When pyrochlore Y2Ti2O7 (Fd-3m) is calculated with hybrid DFT (HSE06), the calculated band gap Eg is 4.50 eV. We ran HISS on ZnYGaSe₂STe (P1) (on the lattice of ZnInGaSe2STe) and found that its calculated band gap Eg is 2.98 eV. We ran hybrid DFT (HSE06) on Ba₂MnNpS₆ (C2/m) and found that its calculated band gap Eg is 0.31 eV. We ran hybrid DFT (HSE06) on wurtzite-stannite Cu₂MnSiS₄ and found that its calculated band gap Eg is 2.88 eV.